r²SCAN+rVV10 gives hexagonal HfB2(10-11) grown on cubic TaRuSb(110) (remark: this method failed a lab check: work of separation) a work of separation of 3.28 J m-2. HSE06 gives a Te-on-As substitution in SrGa2As2 (P2/m, monoclinic) (Wyckoff 2n, x = 0.26, y = 0.5, z = 0.53) a (+1/0) charge transition level above the VBM of 0.83 eV and a (+1/0) charge transition level below the CBM of 0.00 eV. r2SCAN predicts that a FeB2(1 1 0) slab (Pnma, orthorhombic) (B termination above FeB) has a mean in-plane tensile surface stress of 2.1 N/m. r2SCAN gives CaCo4Sn12 (Im-3) a magnitude of m_s(Co) with SOC of 0.75 μ_B. r2SCAN predicts that Ti6InGa2 (P42/mnm, tetragonal) has a Ti 3d PDOS per atom integrated over occupied states of 2.9, a barycentre of the filled part of the Ti 3d band referenced to the Fermi energy of -1.39 eV, an In 5s PDOS per atom integrated over occupied states of 1.1, a barycentre of the filled part of the In 5s band referenced to the Fermi energy of -6.30 eV, an In 5p PDOS per atom integrated over occupied states of 2.4 and a barycentre of the filled part of the In 5p band referenced to the Fermi energy of -3.41 eV. r2SCAN gives PrIr2B2 (Fddd, orthorhombic) a per-axis rms displacement of Pr atoms from equilibrium at 0 K of 0.037 Å, a per-axis rms displacement of Ir atoms from equilibrium at 0 K of 0.027 Å and a per-axis rms displacement of B atoms from equilibrium at 0 K of 0.060 Å. r²SCAN+rVV10 gives C8H6O4S2W (P-1) a formation energy from the elements of -0.35 eV/atom. r²SCAN + SOC gives electrons as charge carriers in BaInAsO (Pmc21, orthorhombic) (remark: The undoped crystal's own electrons and holes change the coefficient by 10 μV/K or more up to 10¹⁸ per cm³ at 900 K, and the second set's often at heavier doping and lower temperature too. Those values hang on the gap, and on giving electrons and holes the same relaxation time. r2SCAN usually makes a gap too narrow. HSE06 gives these bands a gap of 1.08 eV) an absolute Seebeck coefficient S(T = 600 K) at doping level N = 1e+18 cm⁻³ of -440 uV/K, an absolute Seebeck coefficient S(T = 600 K) at doping level N = 1e+19 cm⁻³ of -251 uV/K and an absolute Seebeck coefficient S(T = 600 K) at doping level N = 1e+20 cm⁻³ of -96 uV/K. r2SCAN gives Y10Sn3As3 (P-62m, hexagonal) a mean imaginary dielectric constant ε₂ due to interband transitions at wavelengths of 800 to 2500 nm of 19. HSE06 gives YAcUO6 (P-31c, trigonal) a theoretical minimum direct band gap of 4.04 eV, a theoretical E_g^SOC of 3.78 eV and a theoretical direct band gap with SOC of 3.78 eV. vdW-DF-cx gives ε-Ti2N (P42/mnm) (-4.5% uniaxial strain along [001]) a N(E) within ~0.2 eV of E_F of 0.479 states/eV per atom. r2SCAN predicts that SrAl2P2 (P63/mmc, hexagonal) has a ratio of bulk to shear moduli (K/G) of 1.41, a longitudinal wave speed c_L of 6.74 km s⁻¹, a transverse speed of sound of 4.07 km s⁻¹, an average acoustic velocity of 4.50 km s⁻¹, a θ_Debye of 473 K and a lower limit of lattice thermal conductivity of 1.0 W/m·K.